First-principles data

CeCo2B6 [Immm]
functional: a learned potential, quasi-harmonic to first order, at constant pressure, on a structure that the potential relaxed and DFT didn't
MLIP-predicted specific heat at constant pressure at room temperature: 151.2 J/(mol K)

YMgZn2 [Fm-3m]
functional: PBEsol, harmonic, at constant volume
PBEsol harmonic phonon heat capacity CV at 298 K: 94.8 J/(mol K)

fcc Ir, at p = 4 GPa
functional: DFT (PBEsol)
mean linear thermal expansivity at room temperature: 5.745 ×10⁻⁶ K⁻¹
Gruneisen gamma at room temperature: 2.427
isobaric heat capacity at room temperature: 24.76 J/(mol K)
S_298.15: 34.60 J/(mol K)
experiment: Ir (close-packed, Fm-3m) at ambient pressure: Grüneisen parameter 2.4; Ir (fcc, Fm-3m) at ambient pressure: linear thermal expansion coefficient 6.5 10⁻⁶/K (293 to 373 K), heat capacity 24.9 J/(mol K) (298 K), standard entropy 8.48 cal/(mol K) (298 K)

monoclinic V2O5 [#11]
functional: r²SCAN+rVV10, harmonic
first phonon band gap edge ratio from r2SCAN (upper/lower, 1 when there is no gap): 1.08
zero-point energy (ZPE) calculated with r2SCAN: 78.8 meV per atom
DFT (r2SCAN) vibrational entropy at T = 298 K: 120.4 J/(mol K)
experiment: V2O5 (Pmmn): standard entropy 131 J/(mol K) (298 K)

monoclinic AlGa3 [#8]
functional: a learned potential, harmonic, at constant volume, on a structure that the potential relaxed and DFT didn't
harmonic vibrational heat capacity at T = 298 K using a machine-learning force field (MLFF): 94.4 J/(mol K)

cubic YAgCs2Cl6 [#225]
functional: r²SCAN+rVV10, harmonic
first phonon band gap edge ratio from r2SCAN (upper/lower, 1 when there is no gap): 1.51
zero-point energy (ZPE) calculated with r2SCAN: 21.3 meV per atom
DFT (r2SCAN) vibrational entropy at T = 298 K: 462 J/(mol K)
constant-volume heat capacity at 298 K (r2SCAN, harmonic approximation): 240 J/(mol K)
wavenumber of the octahedral tilting mode at the r2SCAN level (negative when imaginary): 21 cm⁻¹

hexagonal NbNaSe2 [#194]
functional: r²SCAN+rVV10, quasi-harmonic to first order, at constant pressure
heat capacity at constant pressure at room temperature (r2SCAN): 94.4 J/(mol K)

cubic CdLa3O [#221]
functional: PBEsol, quasi-harmonic to first order, at constant pressure, with the electrons' part, if any
PBEsol specific heat at constant pressure at room temperature: 122.5 J/(mol K)